First-principles data

crystal, symmetry, method, result
Ta₅As₃Te₄, "R3m, rhombohedral", r²SCAN+rVV10, unit cell volume (hexagonal axes) 793.1 Å³; number of atoms in the cell 36
Mn₂YbSb₂, "P3̄m1, trigonal", DFT-r2SCAN, cell volume (Z = 1) 128.0 Å³
Pd2Cu3, P4/m, DFT-r2SCAN, volume of the conventional unit cell 128.7 Å³; number of formula units Z 2
CdRbSb, "P4/nmm, tetragonal", HSEsol, volume of the unit cell (6 atoms) 198.7 Å³